DFT results

| Formula | Space group | Method | Result |
|---|---|---|---|
| Nb2Ni3Ga | P63/mmc | DFT-r2SCAN | N_4d(EF) of Nb in states/(eV·Nb atom) 1.21; N_3d(EF) of Ni in states/(eV·Ni atom) 0.75; N_4s(EF) of Ga in states/(eV·Ga atom) 0.032; N_4p(EF) of Ga in states/(eV·Ga atom) 0.34 |
| LaRuZn₄ | Pmma, No. 51 | DFT-r2SCAN | reflectance at 450 nm 48 %; reflectance at 550 nm 47 %; reflectance at 633 nm 53 %; reflectance at 650 nm 55 % |